Calculated properties

r2SCAN predicts that As2CsRbZn2 (P-3m1, trigonal) has a unit cell volume of 177.3 Å³ and a number of formula units Z of 1.
MACE-MPA-0+D3(BJ) (machine-learned potential) predicts that Li2O6PTa (P4/m, tetragonal) has a unit cell volume (Z = 1) of 96.34 Å³.
r2SCAN predicts that Ag2Mo3O12Se (P21/c, monoclinic) has a unit cell volume of 1007 Å³, a number of formula units Z of 4 and a volume per atom of 13.99 Å³.
PET-OMat-S (machine-learned potential) gives RhSn (P213, cubic) a unit cell volume (Z = 4) of 140.9 Å³.
PET-OMAD-S (machine-learned potential) gives Ba (Im-3m) a unit cell volume of 116.8 Å³ and a number of atoms in the cell of 2.
PBEsol+D3(BJ)-ATM gives CsF6Ta (Fm-3m, cubic) a unit cell volume of 913.5 Å³ and a number of atoms in the cell of 32.
LDA gives Nb4Ti (I4/m, tetragonal) a unit cell volume of 169.7 Å³, a number of atoms in the cell of 10 and a volume per atom of 16.97 Å³.
PBEsol predicts that Ge4PbSi7 (Cm, monoclinic) has a unit cell volume (Z = 2) of 532.3 Å³.
SevenNet-l3i5 (machine-learned potential) predicts that CoCu (Pm-3m) has a unit cell volume (2 atoms) of 23.38 Å³ and a volume per atom of 11.69 Å³.
r2SCAN gives Sr3VN3 (Cmcm) a unit cell volume (Z = 4) of 525.2 Å³.
PBEsol predicts that HfMoS5 (I4mm, tetragonal) has a unit cell volume of 476.3 Å³, a number of formula units Z of 2 and a volume per atom of 34.02 Å³.
HSE06 gives B4MnW (Immm, orthorhombic) a unit cell volume (Z = 2) of 104.6 Å³ and a volume per atom of 8.720 Å³.
r2SCAN gives InMgY2 (P4/mmm, tetragonal) a unit cell volume (4 atoms) of 107.0 Å³.
r2SCAN gives Mn3NiZr2 (R-3m, rhombohedral) a unit cell volume (hexagonal axes) of 287.6 Å³ and a number of atoms in the cell of 18.
SevenNet-0+D3(BJ) (machine-learned potential) gives Ca2O6PbSn (P21/c, monoclinic) a unit cell volume of 264.9 Å³ and a number of atoms in the cell of 20.
PET-MAD-S 1.6 (machine-learned potential) predicts that GeN8Si5 (R-3m, rhombohedral) has a unit cell volume (hexagonal axes) of 357.0 Å³ and a number of formula units Z of 3.
PBE gives AlBN2 (R3m) a unit cell volume (hexagonal axes, 12 atoms) of 100.4 Å³.
rev-vdW-DF2 predicts that H2HfS2 (C2/m, monoclinic) has a unit cell volume (10 atoms) of 192.1 Å³.
LDA gives In2S2Te (Imm2, orthorhombic) a unit cell volume (Z = 2) of 273.6 Å³ and a volume per atom of 27.36 Å³.
r2SCAN gives Al2C3Ti5 MAX phase a unit cell volume (hexagonal axes, Z = 3) of 394.5 Å³.
PBE gives InGa2BN4 (Pm) a unit cell volume of 89.83 Å³ and a number of formula units Z of 1.
r2SCAN gives Na2O4TaZn (P-6m2, hexagonal) a unit cell volume (Z = 1) of 109.8 Å³ and a volume per atom of 13.73 Å³.
r2SCAN-L gives PdAuIn (I4mm) a unit cell volume (6 atoms) of 108.7 Å³.
r2SCAN gives AlCu (P4/mmm, tetragonal) a unit cell volume of 25.91 Å³, a number of formula units Z of 1 and a volume per atom of 12.95 Å³.
r2SCAN predicts that Al4CeIrSi2 (P4/mmm, tetragonal) has a unit cell volume of 143.8 Å³, a number of atoms in the cell of 8 and a volume per atom of 17.98 Å³.
PBE0 predicts that reedmergnerite (BNaO8Si3) has a unit cell volume of 298.0 Å³ and a number of formula units Z of 2.
TPSS predicts that Cu2NiSn (Fm-3m) has a unit cell volume (16 atoms) of 215.8 Å³.
PBEsol gives AsGa4In3P6 (R3m, rhombohedral) a unit cell volume (hexagonal axes) of 953.4 Å³ and a number of formula units Z of 3.
PET-OMat-S (machine-learned potential) gives Al2Co2RhRuTi2 (P-4m2, tetragonal) a unit cell volume of 106.1 Å³ and a number of atoms in the cell of 8.
r2SCAN gives CsF5Ti (Pnma, orthorhombic) a unit cell volume (28 atoms) of 500.6 Å³.
PBEsol gives Pb7SSe4Te2 (R-3m, rhombohedral) a unit cell volume (hexagonal axes, Z = 3) of 1233 Å³ and a volume per atom of 29.35 Å³.
r2SCANh predicts that AuKO2 (Cmce, orthorhombic) has a unit cell volume of 522.6 Å³, a number of formula units Z of 8 and a volume per atom of 16.33 Å³.